r²SCAN gives a dilute Pd impurity in ScNbB₄ (Immm) (remark: it replaces Nb; with a chemical potential of -2.84 eV for the replaced atom) a solution energy E_sol (elemental solute reference) of 1.54 eV.
r²SCAN gives a dilute Ga impurity in Zr₃AlN (Cmcm) (remark: it replaces Al; with a chemical potential of -1.34 eV for the replaced atom) a solution energy E_sol (elemental solute reference) of -1.77 eV.
r²SCAN predicts that a dilute Mn impurity in hcp Ru (remark: it replaces Ru) has a solution energy E_sol (elemental solute reference) of 0.04 eV, an E_sol at the solubility limit of 0.29 eV, a solute relaxation volume of -0.3 Å³ per solute atom and a magnetic moment of the solute atom of 3.2 Bohr magnetons.
r²SCAN predicts that a dilute Al impurity in SrSn₃ (R-3m) (remark: it replaces Sn; with a chemical potential of 0.0 eV for the replaced atom) has a solution energy E_sol (elemental solute reference) of 0.51 eV.
r²SCAN predicts that a dilute Si impurity in hexagonal Laves phase TiFe₂ (remark: it replaces Fe; with a chemical potential of -0.18 eV for the replaced atom) has a solution energy E_sol (elemental solute reference) of -1.58 eV.
r²SCAN gives a dilute Co impurity in anti-CdI2-type Ti₂O (P-3m1) (remark: it replaces Ti; with a chemical potential of -0.33 eV for the replaced atom) a solution energy E_sol (elemental solute reference) of 1.95 eV.
r²SCAN gives a dilute Ba impurity in L12 Mn₃Ge (Pm-3m) (remark: it replaces Mn; with a chemical potential of -0.05 eV for the replaced atom) a solution energy E_sol (elemental solute reference) of 4.35 eV.
r²SCAN gives a dilute Ru solute in TiCuGe (Pnma) (remark: it replaces Cu; with a chemical potential of -0.05 eV for the replaced atom) a solution energy E_sol (elemental solute reference) of -0.65 eV.
r²SCAN gives dilute vanadium incorporated on the tantalum sublattice in ε-TaN (P-62m) (remark: with a chemical potential of -1.69 eV for the replaced atom) a solution energy E_sol (elemental solute reference) of -1.26 eV.
r²SCAN gives a dilute Co impurity in ZrCu₂Zn (Fm-3m) (remark: it replaces Cu; with a chemical potential of -0.11 eV for the replaced atom) a solution energy E_sol (elemental solute reference) of 0.03 eV.
r²SCAN predicts that a dilute Co impurity in BaNb₇O₉ (P4/mmm) (remark: it replaces Nb; with a chemical potential of -0.13 eV for the replaced atom) has a solution energy E_sol (elemental solute reference) of 1.74 eV.
r²SCAN predicts that dilute zirconium incorporated on the tungsten sublattice (Zr_W) in hP12-WB₂ (P6₃/mmc) (remark: with a chemical potential of -0.51 eV for the replaced atom) has a solution energy E_sol (elemental solute reference) of -1.52 eV.